r²SCAN+rVV10 predicts that trigonal GaInGeF6 in P3m1, No. 156 has an ab-plane hole mass of 5.3 m0 and a hole effective mass along [001] of 9.6 m0.
r²SCAN+U gives tetragonal NiMgO2 in I4_1/amd, No. 141 an ab-plane hole mass of 1.6 m0 and a hole effective mass along [001] of 2.7 m0.
r²SCAN+rVV10 gives orthorhombic CaRbBr3 in Pnma, No. 62 a hole effective mass along [001] of 5.0 m0, a hole effective mass along b of 5.1 m0 and a m*_h,a of 7.5 m0.
r²SCAN predicts that orthorhombic CoPS in Pbca, No. 61 has a hole effective mass along b of 0.40 m0, a hole effective mass along [001] of 0.76 m0 and a m*_h,a of 1.1 m0.
r²SCAN gives triclinic Cu2Zn3As4O16 in P1, No. 1 a hole effective mass at 12° from the normal to the ac plane of 10 m0, a hole effective mass at 19 degrees from the direction perpendicular to the ab plane of 26 m0 and a m_h at 7° to [100] of 39 m0.
r²SCAN+rVV10 predicts that SbOF in P21/c has a hole effective mass at 9 degrees from the direction perpendicular to the ab plane of 1.1 m0, a hole effective mass along b of 2.4 m0 and a m_h at 9° to [100] of 6.1 m0.
r²SCAN predicts that monoclinic ZnCuGe2O6 in C2/c, No. 15 has a hole effective mass along b of 3.0 m0 and a m*_h,a of 6.0 m0.
r²SCAN predicts that dehydrated K-natrolite (Al2K2Si3O10) has a hole effective mass along [001] of 2.1 m0, a hole effective mass along b of 7.9 m0 and a m*_h,a of 8.7 m0.